## ZnInAlS₄ (space group I-4)
DFT (r2SCAN) results
number of 3p electrons per sulfur atom in filled states: 4.8
band center ε_3p − E_VBM of occupied S states: -2.09 eV

## Zr₅Co₃ (space group P6₃/mcm)
DFT (r2SCAN) results
formation energy: -0.12 eV/atom

## FePS (space group P2₁/c), V(Fe) defect
r2SCAN with HSE06 band edges results
remark: further charges may be stable
(2+/3+) thermodynamic transition level above the valence band edge: 0.38 eV
(2+/3+) thermodynamic transition level below the conduction band edge: 0.82 eV
(+/2+) thermodynamic transition level above the valence band edge: 0.63 eV
(+/2+) thermodynamic transition level below the conduction band edge: 0.57 eV
(0/+) thermodynamic transition level above the valence band edge: 0.97 eV
(0/+) thermodynamic transition level below the conduction band edge: 0.23 eV

## Cs2RbUSe4 (space group P2/m)
hybrid DFT (HSE06) results
calculated direct gap Eg^dir: 1.77 eV